First-principles data

r²SCAN predicts that B6 F24 La1 Y1 (space group R-3, rhombohedral) has a volume of the conventional unit cell (hexagonal axes) of 1406 Å³ and a number of formula units Z of 3. r²SCAN predicts that Ru2CoAl3 (space group P4/mmm) has a conventional cell volume of 76.00 Å³ and a number of formula units Z of 1. GGA-PBE gives Ga1 In5 Sb6 (space group C2/m, monoclinic) a unit cell volume (24 atoms) of 678.5 Å³. PET-OMAD-S (machine-learned potential) predicts that N3 Nb1 Ti2 (space group I4/mmm, tetragonal) has a unit cell volume (Z = 2) of 116.9 Å³. r2SCAN+rVV10 gives C3 N3 Ta4 V2 (space group P3m1, trigonal) a unit-cell volume of 124.2 Å³, a number of atoms in the cell of 12 and a volume per atom of 10.35 Å³. GGA-PBE gives B1 P1 (space group Fm-3m, cubic) a volume of the unit cell of 80.61 Å³ and a number of atoms in the cell of 8. rev-vdW-DF2 gives Cu2 S5 Sr2 Th1 (space group C2/m, monoclinic) a volume of the conventional unit cell (Z = 2) of 439.4 Å³. GGA-PBEsol gives O1 Pb1 (space group Fm-3m, cubic) a volume of the unit cell (8 atoms) of 136.7 Å³. r²SCAN predicts that Rh1 Ta1 (space group P4/mmm, tetragonal) has a unit-cell volume of 31.22 Å³ and a number of formula units Z of 1. r²SCAN predicts that C1 P1 Sb2 Ta4 (space group P-3m1, trigonal) has a unit-cell volume (8 atoms) of 138.2 Å³ and a volume per atom of 17.28 Å³. r2SCAN+rVV10 predicts that As1 Hg3 S3 Sb1 (space group P2_1/c, monoclinic) has a unit cell volume (32 atoms) of 804.8 Å³ and a volume per atom of 25.15 Å³. r²SCAN predicts that ZrTiPd2Sn2 (space group P-4m2) has a unit-cell volume of 123.5 Å³, a number of atoms in the cell of 6 and a volume per atom of 20.58 Å³.